DFT results

Compound	Space group	Case	Method	Remark	Result
strontium magnesium germanide SrMgGe	Pnma	point defect Mg$_{\mathrm{i}}$	HSE	further charges may be stable	charge-state transition level (+2/+1) referenced to the VBM 0.37 eV; charge-state transition level (+2/+1) under the CBM 0.02 eV; charge-state transition level (+1/0) referenced to the VBM 0.39 eV; charge-state transition level (+1/0) under the CBM 0.00 eV
strontium iridium antimonide SrIr$_{2}$Sb$_{2}$	P2$_{1}$/m	-	r²SCAN	-	hyperbolic bandwidth 0.00 eV; average imaginary part of the interband relative permittivity (800–2500 nm) 33
W2MoS4Te2	-	neutral Mo-on-Te antisite (next to 1 Mo and 2 W) in a sheet, 27-atom cell	SCAN	doubtful	ionisation energy 4.2 eV
copper tin bromide Cu$_{2}$SnBr$_{6}$	-	neutral point defect V$_{\mathrm{Br}}$ in a sheet, 36-atom simulation cell	HSE	-	calculated largest energy gap near the Fermi level 2.351 eV; calculated energy gap between occupied and unoccupied states 0.832 eV; net spin magnetization integrated over the cell 1 μ_B; largest single-site spin moment (m$_{max}$) 0.231 μ_B